Calculated properties

vulcanite CuTe (#59)
functional: r²SCAN+rVV10
modulus of rigidity: 16 GPa
modulus of elasticity in tension: 41 GPa

CsAgGeF₆ (#149)
functional: hybrid DFT (HSE06)
atomic volume: 20.5 Å^3/atom

CaRhAl₅ (#123)
functional: DFT (r2SCAN)
imaginary part of the interband dielectric function at 0.5 eV: 36
imaginary part of the interband dielectric function at 0.75 eV: 43
imaginary part of the interband dielectric function at 1 eV: 25
imaginary part of the interband dielectric function at 1.25 eV: 24
imaginary part of the interband dielectric function at 1.5 eV: 24
imaginary part of the interband dielectric function at 2 eV: 28

AgAu₆Zn₃ (#11)
functional: DFT (r2SCAN)
Bader partial charge averaged over Ag sites: 0.24 e
Bader partial charge averaged over Au sites: -0.37 e
Bader partial charge averaged over Zn sites: 0.65 e

Ac₂MgSiN₄ (#62)
functional: r²SCAN+rVV10
magnetization M: 0.00 Bohr magnetons per atom

infinite-layer SrNiO₂
functional: DFT (PBEsol)
density of states N(E) averaged over approximately EF ± 0.2 eV: 0.703 states/eV per atom
average electron speed at the Fermi level: 2.367 10⁵ m/s
spin polarization near the Fermi level: -59.41 %
GH: 72.59 GPa
aggregate Young's modulus Y (VRH): 183.5 GPa
elastic constant C11: 251.4 GPa

La₂CoAu (#38)
functional: DFT (r2SCAN)
Bader partial charge averaged over La sites: 1.19 e
Bader partial charge averaged over Co sites: -0.92 e
Bader partial charge averaged over Au sites: -1.46 e

Li4Ba3As4 (Immm)
functional: r²SCAN shifted to the HSE06 gap
computed absorption onset relative to the band gap: 1.04 eV
absorption threshold for vertical transitions at α = 10 μm⁻¹: 2.70 eV
direct absorption coefficient at 589 nm: 6.8 per μm
photovoltaic efficiency limit of a 0.5 μm film from direct optical transitions: 8.4 %

Ni₂PO₅ (#70), neutral nickel on the phosphorus site (Ni_{P}), 32-atom host supercell, chemical potentials taken from the elemental phases
functional: DFT (r2SCAN)
E_form: 7.64 eV

Mn₃Zn (#123)
functional: DFT (r2SCAN)
site-projected magnetic moment of Zn: -0.08 μ_B

Cu₂ZnSiTe₂Se₂ (#5), valence-band holes
functional: HSE06 with spin–orbit coupling
S at carrier concentration 1e+18 cm⁻³ and T = 600 K: 571 uV/K
S at carrier concentration 1e+19 cm⁻³ and T = 600 K: 376 uV/K
S at carrier concentration 1e+20 cm⁻³ and T = 600 K: 201 uV/K
S at carrier concentration 1e+21 cm⁻³ and T = 600 K: 91 uV/K

MgCu₂Ag (#59)
functional: DFT (r2SCAN)
copper 3d density of states at the Fermi energy per eV per copper atom: 0.067
silver 4d density of states at the Fermi energy per eV per silver atom: 0.036

Zn₆S₃Se₂Te (#156)
functional: MACE-MPA-0 (machine-learned potential)
lowest q = 0 optical phonon frequency ν_opt (minus sign if imaginary): 28.65 cm^-1

Sc2AsTe (R-3m)
functional: DFT (r2SCAN)
imaginary part of the interband dielectric function at 3 eV: 8.8
imaginary part of the interband dielectric function at 5 eV: 9.6

V₄CrRh (#65)
functional: DFT (r2SCAN)
magnetization M: 0.00 Bohr magnetons per atom

CaPdSb₂ (#63)
functional: r²SCAN+rVV10
L* (CIELAB colour): 74
CIE a*: 1
colour coordinate b*: 6
C* (CIELAB color): 6